DFT results

hexagonal NiRhP [#189] was studied in r2SCAN meta-GGA, where its unit cell volume (Z = 3) equals 106.5 Å³.

Within r2SCAN meta-GGA, cubic Sn3SeS2 [#198] is found to have a unit cell volume of 674.2 Å³ and a number of atoms in the cell of 24.

perovskite YTiO3 [Pnma] was studied in r²SCAN+D3, where its unit cell volume equals 227.8 Å³ and its number of formula units Z equals 4.

Within r2SCAN meta-GGA, tetragonal Mg2HfZrRh2Ga2 [#115] is found to have a unit cell volume of 134.5 Å³ and a number of formula units Z of 1.

Within r2SCAN meta-GGA, ZrMn4Si2 [P42/mnm] is found to have a unit cell volume of 198.5 Å³, a number of formula units Z of 2 and a volume per atom of 14.18 Å³.

trigonal Sc2Cu6Zn [#164] was studied in r2SCAN meta-GGA, where its unit cell volume equals 128.8 Å³ and its number of formula units Z equals 1.

Within DFT (PBEsol), tetragonal PtNi2Ga [#119] is found to have a unit cell volume of 98.66 Å³ and a number of formula units Z of 2.

Within DFT-LDA, Sn3Si [Pmma] is found to have a unit cell volume of 234.0 Å³ and a number of formula units Z of 2.

orthorhombic MoWCo4Ni2 [#65] was studied in HSE06 hybrid DFT, where its unit cell volume equals 179.6 Å³ and its number of formula units Z equals 2.

Within DFT (PBEsol), ErFe2Si2 [I4/mmm] is found to have a unit cell volume of 143.5 Å³ and a number of atoms in the cell of 10.

rhombohedral Zn2InSc3O8 [#166] was studied in DFT-LDA, where its unit cell volume (hexagonal axes, Z = 3) equals 490.1 Å³ and its volume per atom equals 11.67 Å³.

Within r²SCAN+rVV10, trigonal Cs2ThBr6 [#164] is found to have a unit cell volume of 338.5 Å³ and a number of atoms in the cell of 9.